{"formula": "monoclinic Mg3ZnO4", "sg": "No. 8", "case": "valence-band holes", "xc": "r²SCAN with spin–orbit coupling", "Seebeck coefficient at 600 K (doping 1e+18 per cm³) [μV/K]": 813, "Seebeck coefficient at 600 K (doping 1e+19 per cm³) [μV/K]": 615, "Seebeck coefficient at 600 K (doping 1e+20 per cm³) [μV/K]": 417, "Seebeck coefficient at 600 K (doping 1e+21 per cm³) [μV/K]": 223}